[r2SCAN+U] Ra3MnTa2O9 [#164]: computed least direct gap = 3.12 eV, computed band gap with spin-orbit coupling = 2.96 eV
[HSE06 hybrid DFT] CdPdH2F8 [#12]: computed band gap = 4.14 eV
[r2SCAN meta-GGA] ScPd2Ga [#194]: field gradient Vzz (Sc) = -2.21 ×10²¹ V/m², field gradient's asymmetry (Sc) = 0.00, quadrupole coupling size (Sc) = 11.8 MHz, highest NQR line (Sc) = 2.52 MHz, field gradient Vzz (Pd) = -3.49 ×10²¹ V/m², field gradient's asymmetry (Pd) = 0.00
[HSE06 hybrid DFT] AgNb2O6 [#14]: computed band gap = 1.92 eV